[PBEsol] Mg2SbP3 in Cmc21 (remark: without LO-TO splitting): highest-frequency Γ mode without LO–TO splitting = 354 cm^-1
[r2SCAN+rVV10] La2AuTe in #63: volume-normalized absorption cross section of a small nanosphere in water (400–700 nm) = 23 μm²/μm³, volume-normalized absorption cross section of a small nanosphere in water (700–1350 nm) = 11 μm²/μm³
[r2SCAN+rVV10 with HSE06 band edges] Cd7ZnTe8 in #216, Li_Zn: trap level Et − Ev (0/−) = 0.08 eV, trap depth Ec − Et (0/−) = 1.53 eV
[r2SCAN+rVV10] C20H40CoN4O12 in #2: principal component of the electric field gradient at the cobalt site = -10.9 ×10²¹ V/m², asymmetry parameter η of the Co EFG tensor = 0.72, size of the Co NMR quadrupolar coupling CQ = 110 MHz, highest nuclear quadrupole resonance frequency of cobalt = 22.4 MHz
[r²SCAN] Pd3CuTe in #11: V/N = 15.9 A^3/atom
[r²SCAN] K3LiPu2O6 in #12: distance between the nearest plutonium and oxygen atoms = 2.23 angstrom, distance between the nearest lithium and oxygen atoms = 2.36 angstrom, distance between the nearest potassium and oxygen atoms = 2.67 angstrom
[r²SCAN] CaMgBe2H8 in P-3: calculated VBM–CBM gap = 4.51 eV
[r²SCAN] NbVRh2 in #123: unscreened free-electron (Drude) plasma energy = 5.08 eV, lowest plasmon frequency = 9.58 eV, solar absorptance at zero transmittance = 36 %, fraction of daylight transmitted by a 10-nm-thick film = 13 %, ⟨ε2^inter⟩ (800–2500 nm) = 47